First-principles data

the lanthanum scandium aluminum oxide LaSc3Al4O12 (Im-3m) was studied in MACE-MPA-0 (machine-learned potential), where its unit cell volume (Z = 2) equals 398.4 Å³ and its volume per atom equals 9.959 Å³.

Within PBE, alpha-MoSi2 (I4/mmm) is found to have a unit-cell volume of 81.54 Å³ and a number of formula units Z of 2.

Within r²SCAN, intermetallic CaHgPb (P6_3/mmc) is found to have a cell volume V of 170.9 Å³ and a number of formula units Z of 2.

CuGaSSe (Cc) was studied in HSE06, where its cell volume equals 327.8 Å³ and its number of formula units Z equals 4.

Within LDA, Bi2Ge2Te5 (R3m) is found to have a conventional cell volume (hexagonal axes, 27 atoms) of 817.0 Å³ and a volume per atom of 30.26 Å³.

Within PET-OMat-S (machine-learned potential), ordered Sn0.5Ge0.5 (R-3m) is found to have a unit cell volume (hexagonal axes) of 364.8 Å³ and a number of atoms in the cell of 12.

Y2In2GaN5 (R-3m) was studied in r2SCANh, where its unit cell volume (hexagonal axes, Z = 3) equals 379.2 Å³.

AlB2-type BaGa2 was studied in rev-vdW-DF2, where its unit-cell volume equals 88.05 Å³, its number of atoms in the cell equals 3 and its volume per atom equals 29.35 Å³.